DFT results

1. La3Pt4Si4 in Immm: DFT (r2SCAN) plasma frequency ωp 3.61 eV, RMS Fermi velocity 4.21 ×10⁵ m/s, bulk resistivity × electron mean free path 16.8 ×10⁻¹⁶ Ω m², smallest intraband plasma frequency 2.94 eV, highest plasma frequency ωp in any direction 3.97 eV, ρ0λ along the best axis 13.9 ×10⁻¹⁶ Ω m²
2. CaAg4Al8 in I4/mmm: DFT (r2SCAN) product of resistivity and electron mean free path along the least favourable axis 20.6 ×10⁻¹⁶ Ω m²
3. TiFe2Pt in P4/mmm: DFT (r2SCAN) local magnetic moment on Ti -0.93 μB, local magnetic moment on Fe 2.60 μB, local magnetic moment on Pt 0.09 μB
4. Fe3Pa(BO3)4 in P1: r2SCAN+U net spin magnetisation including spin-orbit coupling 3.01 μB per formula unit
5. Fe3Co in P2/m: DFT (r2SCAN) hyperbolic spectral bandwidth Δ(ħω) 0.00 eV, average imaginary part of the interband relative permittivity (800–2500 nm) 29
6. LaYSe3(100) surface in Pnma, terminated by Se over Se and La: r2SCAN+rVV10 theoretical E_gap at the surface 0.86 eV
7. Ca2MgMn2O2N2 in I4/mmm: DFT (r2SCAN) total magnetic moment per atom 0.00 μB/atom
8. Zr3Au2Al4 in C2/m: DFT (r2SCAN) 400–700 nm absorption cross section per volume of a sphere in water in the small-particle limit 15 μm²/μm³, 700–1350 nm absorption cross section per volume of a sphere in water in the small-particle limit 5.0 μm²/μm³
9. a-Si2N2O, fluorine interstitial defect, arithmetic mean over sites, Fermi level at EV, with respect to molecular F2: hybrid DFT (HSE06) (remark: this method failed its lab check in oxides; a learned potential made the glass) ΔHf of the defect, charge state -1 -1.12 eV
10. GaAl2N2As in P1, neutral Cu interstitial, 24-atom cell: v2-sregTM DOS near EF (about ±0.4 eV) 0.116 states/eV per atom
11. natrochalcite NaCu2H3S2O10: r2SCAN+U maximum spin moment within an atomic sphere 0.75 μB, average spin splitting within 1 eV below the valence band maximum 0.037 eV, mean spin-splitting energy over the first 1 eV of the unoccupied bands 0.023 eV, energy difference E_non-AM − EAM between the most stable non-altermagnetic and altermagnetic orders 0.0 meV per magnetic atom
12. ScMgGaAl in Pmmm: DFT (r2SCAN) interband contribution to ε2 at 3 eV 13, interband contribution to ε2 at 5 eV 12
13. Ti3AuH3 in Pm-3n: DFT (r2SCAN) nearest-neighbour Ti–H distance 1.86 Å, nearest-neighbour Ti–Au distance 2.95 Å
14. MgSe in P63/m, at 300 K: r2SCAN+rVV10 cutoff frequency for 50% of the phonon heat transport 37 cm^-1, cutoff frequency for 90% of the phonon heat transport 114 cm^-1
15. BeO, Na migration by the interstitial mechanism, wurtzite, charge +1: hybrid DFT (HSE06) (remark: this method missed its lab check) migration barrier in the (0 0 1) plane 0.57 eV
16. Ba5GaRu2O11 in Pnma: DFT (r2SCAN) hull distance 0.0 meV atom⁻¹, cohesive energy (E_coh) 5.36 eV/atom, calculated density 6.13 g cm⁻³